DFT results

PBEsol+D3(BJ) run on zinc mercury telluride (ZnHgTe2) (P-4m2) (remark: doubtful: it includes the strain energy of another functional's geometry) finished: enthalpy of mixing ΔH_mix from the F-43m end members ZnTe and HgTe = 12.43 meV/atom